Calculated properties

Q: What does a learned potential, on a structure that the potential relaxed and DFT didn't give for Li2PtAg2 (space group R-3m)?
A: The V_MLIP (MLIP-relaxed geometry, not DFT-relaxed) is 14.90 Å3/atom, the MLIP formation energy (MLIP-relaxed structure, no DFT relaxation) is -0.240 eV/atom and the MLIP energy above competing phases (MLIP-relaxed structure, no DFT relaxation) is 48 meV atom⁻¹.

Q: What does a learned potential, on a structure that the potential relaxed and DFT didn't give for Nd2Cu3O6 (space group C2/m)?
A: The V_MLIP (MLIP-relaxed geometry, not DFT-relaxed) is 12.14 Å3/atom, the MLIP formation energy (MLIP-relaxed structure, no DFT relaxation) is -2.101 eV/atom and the MLIP energy above competing phases (MLIP-relaxed structure, no DFT relaxation) is 49 meV atom⁻¹.